Calculated properties

According to r2SCAN and r2SCAN+rVV10, rhombohedral ordered Bi$_2$Te$_{1.5}$S$_{1.5}$ (R3m, rhombohedral) has a highest polar longitudinal frequency of 239 cm-1. At the r2SCAN level, wolframite indium orthoniobate shows a highest polar longitudinal frequency of 823 cm-1.